Q: What does r²SCAN+rVV10 give for Hg3Te2I2 (I213)?
A: The total magnetic moment per formula unit is 0.00 μB.

Task: estimate the DFT-r2SCAN result for hexagonal MnFeAs (P-62m, #189).
Answer: total magnetic moment per formula unit 0.00 μB